Computed values

[HSE06 + SOC] cubic TiRuRhAl in F-43m, positive charge carriers (holes): Seebeck coefficient α for a doping density of 1e+18/cm³ at 600 K = 191 μV K⁻¹, Seebeck coefficient α for a doping density of 1e+19/cm³ at 600 K = 322 μV K⁻¹, Seebeck coefficient α for a doping density of 1e+20/cm³ at 600 K = 162 μV K⁻¹, Seebeck coefficient α for a doping density of 1e+21/cm³ at 600 K = 50 μV K⁻¹
[HSE06 + SOC] Th2N2Te in I4/mmm, electrons: Seebeck coefficient α for a doping density of 1e+18/cm³ at 600 K = -772 μV K⁻¹, Seebeck coefficient α for a doping density of 1e+19/cm³ at 600 K = -573 μV K⁻¹, Seebeck coefficient α for a doping density of 1e+20/cm³ at 600 K = -375 μV K⁻¹, Seebeck coefficient α for a doping density of 1e+21/cm³ at 600 K = -176 μV K⁻¹
[HSE06 + SOC] monoclinic PbTi2O6 in C2/m, n-type conduction: Seebeck coefficient α for a doping density of 1e+18/cm³ at 600 K = -562 μV K⁻¹, Seebeck coefficient α for a doping density of 1e+19/cm³ at 600 K = -366 μV K⁻¹, Seebeck coefficient α for a doping density of 1e+20/cm³ at 600 K = -188 μV K⁻¹, Seebeck coefficient α for a doping density of 1e+21/cm³ at 600 K = -70 μV K⁻¹
[r2SCAN + SOC] monoclinic RbScCr2O8 in C2/m, n-type conduction: Seebeck coefficient α for a doping density of 1e+18/cm³ at 600 K = -696 μV K⁻¹, Seebeck coefficient α for a doping density of 1e+19/cm³ at 600 K = -498 μV K⁻¹, Seebeck coefficient α for a doping density of 1e+20/cm³ at 600 K = -305 μV K⁻¹, Seebeck coefficient α for a doping density of 1e+21/cm³ at 600 K = -141 μV K⁻¹
[HSE] rhombohedral CsNdTe2 in R-3m, n-type conduction: Seebeck coefficient α for a doping density of 1e+18/cm³ at 600 K = -609 μV K⁻¹, Seebeck coefficient α for a doping density of 1e+19/cm³ at 600 K = -411 μV K⁻¹, Seebeck coefficient α for a doping density of 1e+20/cm³ at 600 K = -221 μV K⁻¹, Seebeck coefficient α for a doping density of 1e+21/cm³ at 600 K = -77 μV K⁻¹
[HSE06 + SOC] In4GeS3 in I4/mmm, electrons: Seebeck coefficient α for a doping density of 1e+18/cm³ at 600 K = -5 μV K⁻¹, Seebeck coefficient α for a doping density of 1e+19/cm³ at 600 K = -5 μV K⁻¹, Seebeck coefficient α for a doping density of 1e+20/cm³ at 600 K = -5 μV K⁻¹, Seebeck coefficient α for a doping density of 1e+21/cm³ at 600 K = -3 μV K⁻¹
[HSE06 + SOC] CuGaTeS in Cc, holes: Seebeck coefficient α for a doping density of 1e+18/cm³ at 600 K = 572 μV K⁻¹, Seebeck coefficient α for a doping density of 1e+19/cm³ at 600 K = 378 μV K⁻¹, Seebeck coefficient α for a doping density of 1e+20/cm³ at 600 K = 214 μV K⁻¹, Seebeck coefficient α for a doping density of 1e+21/cm³ at 600 K = 104 μV K⁻¹
[HSE06 + SOC] BaAu2SiS4 in I222, holes: Seebeck coefficient α for a doping density of 1e+18/cm³ at 600 K = 497 μV K⁻¹, Seebeck coefficient α for a doping density of 1e+19/cm³ at 600 K = 301 μV K⁻¹, Seebeck coefficient α for a doping density of 1e+20/cm³ at 600 K = 125 μV K⁻¹
[HSE06 + SOC] rhombohedral Ba3Lu4O9 in R32, n-type conduction: Seebeck coefficient α for a doping density of 1e+18/cm³ at 600 K = -622 μV K⁻¹, Seebeck coefficient α for a doping density of 1e+19/cm³ at 600 K = -427 μV K⁻¹, Seebeck coefficient α for a doping density of 1e+20/cm³ at 600 K = -252 μV K⁻¹, Seebeck coefficient α for a doping density of 1e+21/cm³ at 600 K = -124 μV K⁻¹